compound & space group & method & result \\
\hline
Rb3Ag2PdF9 & P-3m1 & r2SCAN meta-GGA & unit cell volume (Z = 1) 246.2 Å³; volume per atom 16.41 Å³ \\
tetragonal AuTa$_{2}$Zr$_{2}$ & I4/mmm, No. 139 & GGA-PBEsol & unit cell volume (10 atoms) 190.9 Å³ \\
trigonal Al$_{3}$Cu$_{2}$Ni & P-3m1, No. 164 & GGA-PBEsol & unit cell volume (Z = 1) 74.91 Å³ \\
hexagonal uranium trioxide & P6/mmm, No. 191 & SCAN+rVV10 & unit cell volume (4 atoms) 53.26 Å³ \\